First-principles data

Crystal  Symmetry  Theory  Result
Ag2BeGeSe4  I-42m, #121  r²SCAN+rVV10  unit cell volume (16 atoms) 363.0 Å³
Bi2GeO5  Cmc21  MACE-MPA-0 (machine-learned potential)  volume of the unit cell (32 atoms) 487.7 Å³; volume per atom 15.24 Å³
VFe2Al5  I4/mmm  DFT-r2SCAN  unit cell volume (Z = 2) 217.6 Å³
Pd8SnGe2  C2/m, #12  DFT-r2SCAN  unit-cell volume (22 atoms) 343.4 Å³
ZrW2Mo  P2/m, #10  MACE-MPA-0 (machine-learned potential)  volume of the unit cell (4 atoms) 69.06 Å³
InGa5NPSb4  Pmm2, #25  MACE-MPA-0 (machine-learned potential)  unit cell volume (Z = 1) 303.4 Å³
Co3NiSi8  Cmmm, #65  DFT-PBEsol  cell volume 301.5 Å³; number of atoms in the cell 24
K3Ce2TiSe6  C2/m, #12  r²SCAN+rVV10  cell volume V 693.1 Å³; number of formula units Z 2
LiTiCu4  F-43m  BEEF-vdW  unit cell volume (24 atoms) 331.1 Å³
In2Ga5P7  R3m, #160  MACE-MPA-0 (machine-learned potential)  volume of the unit cell (hexagonal axes, 42 atoms) 946.6 Å³
OsSe6  C2/c, #15  r²SCAN+rVV10  cell volume V 1356 Å³; number of formula units Z 8
RhAl  P6_3/mmc, #194  PET-OMat-S (machine-learned potential)  conventional cell volume 56.88 Å³; number of atoms in the cell 4; volume per atom 14.22 Å³